DFT results

Calculations on LiEuBrCl2 (space group Pnma) with DFT (r2SCAN) yield a conventional cell volume (20 atoms) of 480.8 Å³.